Simulation summary

zirconium titanate(001) slab (space group C2/m); r2SCAN; surface ionization potential (IP) 7.0 eV
MnCsF4(110) slab (space group P4/n), terminated by F over CsMnF2, from the bulk band edges; HSE06; surface ionization potential (IP) 7.2 eV
Mg4Bi2O9(01-11) slab (space group P-3c1), terminated by O over Mg and O, from the bulk band edges; r2SCAN; surface ionization potential (IP) 6.5 eV
ScMnBi2O6(010) slab (space group P21/c); r2SCAN; surface ionization potential (IP) 5.2 eV
Y2CaGe4O12(021) slab (space group Cmme); r2SCAN; surface ionization potential (IP) 6.4 eV
InLiK2As2(110) slab (space group Cmce), 9.9 Å thick film; TM; surface ionization potential (IP) 3.5 eV
LaLi3As2(0001) slab (space group P-3m1); r²SCAN+rVV10; surface ionization potential (IP) 3.3 eV
SrHfV2O8 (space group C2/m), (101) surface, ending in 2 O over 2 O and V, from the bulk band edges; r2SCAN; surface ionization potential (IP) 7.7 eV
KTl2MoF6 (space group Fm-3m), (110) surface, ending in 2 F over KTl2MoF2, from the bulk band edges; HSE06; surface ionization potential (IP) 4.7 eV
NaIO2F2(110) slab (space group Cmcm), terminated by F over I, 2 O and F, from the bulk band edges; HSE06; surface ionization potential (IP) 8.8 eV
cubic double perovskite MoCaBa2O6(111) slab, terminated by half a layer of Ca over Ba, from the bulk band edges; HSE06; surface ionization potential (IP) 3.9 eV
AlGaTe3(010) slab (space group Cc), terminated by AlTe2 over Te, from the bulk band edges; r²SCAN+rVV10; surface ionization potential (IP) 5.1 eV
Pt2KS3(0001) slab (space group R-3m), terminated by K over 3 S, from the bulk band edges; r2SCAN; surface ionization potential (IP) 3.3 eV
ZnNdAsO(101) slab (space group P4/nmm), terminated by Nd over ZnO, from the bulk band edges; HSE06 (remark: 4f levels left out); surface ionization potential (IP) 3.1 eV
silver fluoride(10-10) slab (space group P63/mmc), 13.2 Å thick film; HSE12; surface ionization potential (IP) 6.5 eV
TiHf3O8(001) slab (space group I-42m), terminated by 2 O over 2 Hf, from the bulk band edges; HSE06; surface ionization potential (IP) 8.8 eV
Sr3Se2S (space group P-3m1), (10-12) surface, ending in Sr3Se2S over Sr3Se2S, from the bulk band edges; HSE06; surface ionization potential (IP) 5.0 eV
VCrRbCl6(11-20) slab (space group P312), 12.4 Å thick film; HSE12s (remark: doubtful: the result may owe much to the strain of another method's geometry); surface ionization potential (IP) 6.0 eV
C12H8Cl2CoN4S2(110) slab (space group P-1), terminated by half a layer of H over H, from the bulk band edges; HSE06; surface ionization potential (IP) 5.6 eV
Sm2O3 (space group Ia-3), (111) surface; PBEsol (remark: 4f levels left out); surface ionization potential (IP) 5.3 eV
double perovskite ZrMgLa2O6(112) slab; r2SCAN; surface ionization potential (IP) 6.0 eV
KNaPrNbO5 (space group P4/nmm), (101) surface, ending in Na over 2 O, from the bulk band edges; r2SCAN (remark: 4f levels left out); surface ionization potential (IP) 4.5 eV
CHKN2 (space group P212121), (011) surface, ending in H over H and N, from the bulk band edges; HSE06; surface ionization potential (IP) 5.7 eV
Ca2CdAsBi(100) slab (space group Cmc21), 8.9 Å thick film; HSE06; surface ionization potential (IP) 3.9 eV